When Ca8Ir2Pt in Cm is calculated with r²SCAN, the N(EF) with SOC is 0.63 per eV per atom and the atomization energy per atom with SOC is 3.50 eV per atom.

We ran r²SCAN shifted to the HSE06 gap on CaCrH5 in Pnma and found that its refractive index for 589 nm light polarised parallel to the a-axis is 2.60, its index of refraction along b at a wavelength of 589 nm is 2.84 and its RI at 589 nm (along c) is 2.79.

We ran r²SCAN with HSE06 band edges on the Sb self-interstitial (Sb_i) in Al8SbAs7 in F-43m (at the defect's most favorable μ limit) and found that its formation energy in the +3 charge state with the Fermi level at the valence band maximum is 2.85 eV, its formation energy in the +2 charge state with the Fermi level at the valence band maximum is 3.21 eV and its formation energy in the +1 charge state with the Fermi level at the valence band maximum is 3.14 eV.

We ran r²SCAN on TaRh in P4/mmm and found that its unscreened free-electron (Drude) plasma energy is 7.49 eV, its smallest eigenvalue of the unscreened plasma frequency tensor is 7.43 eV, its lowest plasmon energy is 10.24 eV, its solar absorptance at zero transmittance is 36 %, its fraction of daylight transmitted by a 10-nm-thick film is 15 % and its energy width ΔE of the hyperbolic window is 0.00 eV.